With PET-OMat-S (machine-learned potential), we obtain for Mo4RhPt3 (space group No. 38) a unit cell volume (Z = 2) of 243.1 Å³.

With r2SCAN+rVV10, we obtain for Mg5CBi2 (space group No. 36) a unit cell volume (64 atoms) of 1404 Å³ and a volume per atom of 21.94 Å³.

With r2SCAN, we obtain for SrPd2Ge2 (space group No. 139) a unit cell volume of 198.8 Å³ and a number of formula units Z of 2.

With PET-OMat-S (machine-learned potential), we obtain for HfNb3N4 (space group No. 44) a unit cell volume (16 atoms) of 177.6 Å³.

Calculations on GaAlN2 (space group Pmc21) with CHGNet 0.3.0 (machine-learned potential) yield a unit cell volume of 89.18 Å³ and a number of atoms in the cell of 8.

Calculations on Zn6SSe4Te (space group No. 156) with PBEsol yield a unit cell volume (12 atoms) of 273.5 Å³.

With PBEsol, we obtain for Sn (space group No. 148) a unit cell volume (hexagonal axes, 24 atoms) of 720.0 Å³ and a volume per atom of 30.00 Å³.

Calculations on MgZrO3 (space group No. 148) with r2SCAN yield a unit cell volume (hexagonal axes, 30 atoms) of 347.1 Å³ and a volume per atom of 11.57 Å³.